We ran r2SCAN+U on PbV6O11 (space group C2/m) and found that its electric field gradient V_zz at Pb is -2.55 ×10²¹ V/m² and its (V_xx − V_yy)/V_zz at the Pb site is 0.70.

We ran r2SCAN+rVV10 on C14H10N2O (space group P21) and found that its electric field gradient V_zz at O is 13.4 ×10²¹ V/m², its (V_xx − V_yy)/V_zz at the O site is 0.43, its abs(C_Q) for O is 8.31 MHz and its highest pure quadrupole resonance frequency of oxygen is 2.41 MHz.